Calculated properties

Compound  Symmetry  Theory  Result
AlGa2Y6  No. 189  r2SCAN  avg. Bader charge (Y) 1.25 e; avg. Bader charge (Ga) -2.41 e; avg. Bader charge (Al) -2.70 e
HfCu2SeS2  No. 12  r2SCAN  avg. Bader charge (Cu) 0.40 e; avg. Bader charge (Hf) 2.11 e; avg. Bader charge (Se) -0.74 e; avg. Bader charge (S) -1.08 e
YMoN3  P21/m  r2SCAN  avg. Bader charge (Y) 2.13 e; avg. Bader charge (Mo) 2.31 e; avg. Bader charge (N) -1.48 e
Ca2RhO4  I41/acd  r2SCAN  avg. Bader charge (Ca) 1.59 e; avg. Bader charge (Rh) 1.61 e; avg. Bader charge (O) -1.20 e
Cu4Nb5Si4  No. 87  r2SCAN  avg. Bader charge (Nb) 0.90 e; avg. Bader charge (Cu) -0.28 e; avg. Bader charge (Si) -0.84 e
Y2Pd4Zn3  Cmce  r2SCAN  avg. Bader charge (Y) 1.74 e; avg. Bader charge (Pd) -0.95 e; avg. Bader charge (Zn) 0.10 e
Zn6Ni  No. 63  r2SCAN  avg. Bader charge (Ni) -0.53 e; avg. Bader charge (Zn) 0.09 e
Zn4Pt  No. 229  r2SCAN  avg. Bader charge (Pt) -1.36 e; avg. Bader charge (Zn) 0.34 e
CuRhFe2  No. 139  r2SCAN  avg. Bader charge (Fe) 0.44 e; avg. Bader charge (Rh) -0.75 e; avg. Bader charge (Cu) -0.14 e
Sr4InP  P4/mmm  r2SCAN  avg. Bader charge (Sr) 1.27 e; avg. Bader charge (In) -2.82 e; avg. Bader charge (P) -2.28 e
IrBaSb  No. 198  r2SCAN+rVV10  avg. Bader charge (Ba) 1.29 e; avg. Bader charge (Ir) -1.27 e; avg. Bader charge (Sb) -0.02 e
Li4Dy3YS8  R-3m  r2SCAN  avg. Bader charge (Li) 0.91 e; avg. Bader charge (Dy) 1.95 e; avg. Bader charge (Y) 2.02 e; avg. Bader charge (S) -1.44 e
Ni5Ti4Mg  No. 123  r2SCAN  avg. Bader charge (Mg) 1.54 e; avg. Bader charge (Ti) 1.35 e; avg. Bader charge (Ni) -1.39 e
MnP2  No. 58  r2SCAN  avg. Bader charge (Mn) 0.69 e; avg. Bader charge (P) -0.35 e
NiNb2Te2Se4  No. 12  r2SCAN+rVV10  avg. Bader charge (Ni) 0.20 e; avg. Bader charge (Nb) 1.55 e; avg. Bader charge (Te) -0.33 e; avg. Bader charge (Se) -0.66 e
TiCoC  P-62m  r2SCAN  avg. Bader charge (Ti) 1.56 e; avg. Bader charge (Co) 0.01 e; avg. Bader charge (C) -1.57 e